Calculated properties

Calculations on a-C0.5Si0.25B0.15N0.1 (2.994 g/cm3) with r2SCAN+rVV10 (remark: a learned potential made the glass) yield a tensile modulus of 351 GPa, a ⟨CN⟩ of 3.78, an average bond length of 1.712 angstrom, a formation energy of 0.127 eV atom⁻¹ and a p of 7.8 GPa.

Calculations on a-Si0.79C0.21 (2.414 g/cm3) with r2SCAN+rVV10 (remark: a learned potential made the glass) yield a tensile modulus of 136.933 GPa, an average bond length of 2.191 angstrom, a formation energy of 0.255 eV atom⁻¹ and a p of -3.788 GPa.

With r2SCAN+rVV10, we obtain for a-B54C46 (1.868 g/cm3) (remark: a learned potential made the glass) a tensile modulus of 186.212 GPa, a ⟨CN⟩ of 3.790, an average bond length of 1.623 angstrom, a formation energy of 0.406 eV atom⁻¹ and a p of -4.078 GPa.

Calculations on a-C0.49H0.24Si0.17N0.1 (1.893 g/cm3) with r2SCAN+rVV10 (remark: a learned potential made the glass) yield a tensile modulus of 104.743 GPa, a ⟨CN⟩ of 3.315, an average bond length of 1.654 angstrom, a formation energy of 0.050 eV atom⁻¹ and a p of -1.289 GPa.

Calculations on a-Si0.65N0.25H0.1 (2.243 g/cm3) with r2SCAN+rVV10 (remark: a learned potential made the glass) yield a tensile modulus of 116.434 GPa, a ⟨CN⟩ of 3.679, an average bond length of 2.097 angstrom, a formation energy of -0.283 eV atom⁻¹ and a p of -3.298 GPa.